{"compound": "Sc2O2Se", "space_group": "I4/mmm", "method": "LDA", "unit cell volume (10 atoms) [Å³]": 139.7}
{"compound": "TiPtCu2", "space_group": "P4/mmm", "method": "HSE06", "remark": "doubtful: a missing or small moment may come from starting with too little spin, or none", "unit cell volume [Å³]": 55.49, "number of atoms in the cell": 4, "volume per atom [Å³]": 13.87}
{"compound": "Ti2NbMoS8", "space_group": "Pmm2", "method": "r2SCAN+rVV10", "unit cell volume (12 atoms) [Å³]": 229.3, "volume per atom [Å³]": 19.11}
{"compound": "AgMgUS4", "space_group": "Imma", "method": "r2SCAN", "unit cell volume (28 atoms) [Å³]": 642.6, "volume per atom [Å³]": 22.95}
{"compound": "RuCd2", "space_group": "P4/mmm", "method": "r2SCAN", "unit cell volume [Å³]": 63.35, "number of formula units Z": 1, "volume per atom [Å³]": 21.12}
{"compound": "In2GaAl2Sb5", "space_group": "I-4m2", "method": "r2SCAN", "unit cell volume [Å³]": 630.5, "number of formula units Z": 2}
{"compound": "Er3CuAu2Al3", "space_group": "P-62m", "method": "r2SCAN", "unit cell volume [Å³]": 176.6, "number of atoms in the cell": 9}
{"compound": "ScIn2AlN4", "space_group": "Pmmm", "method": "MACE-MPA-0 (machine-learned potential)", "unit cell volume [Å³]": 92.56, "number of atoms in the cell": 8}
{"compound": "Lu4Fe3C6", "space_group": "R-3m", "method": "PBE", "unit cell volume (hexagonal axes, Z = 3) [Å³]": 527.3}
{"compound": "Ta2NiMo6", "space_group": "C2/m", "method": "HSE12s", "unit cell volume (Z = 2) [Å³]": 278.5}
{"compound": "InAl2BN4", "space_group": "P-42m", "method": "r2SCAN", "unit cell volume (Z = 1) [Å³]": 82.01, "volume per atom [Å³]": 10.25}
{"compound": "RbKCdSiS4", "space_group": "I-4", "method": "r2SCAN", "unit cell volume [Å³]": 432.6, "number of formula units Z": 2, "volume per atom [Å³]": 27.04}